At the r2SCAN level, hexagonal NdCrGe₃ in P6₃/mmc shows a net moment of the non-4f electrons of 0.00 μB per formula unit. At the HISS level, CoInSb in F-43m shows a cell volume per atom of 18.5 Å^3/atom. At the r2SCAN+rVV10 with dielectric-dependent hybrid r2SCAN band edges level, a cubic AlP(110)/tetragonal Ga₂AsP(100) [zincblende (110)] stack (remark: not checked against measurements) shows an E_v(film) - E_v(substrate) of -1.11 eV and an E_c(film) - E_c(substrate) of -0.41 eV. At the r2SCAN+rVV10 with HSE06 band edges level, P63/mmc Ti(0001) on Cc Ga2Se3(010) (remark: this method failed a lab check: a barrier's change between two metals on one substrate) shows an electron barrier height of 0.98 eV and a hole barrier height of 1.08 eV.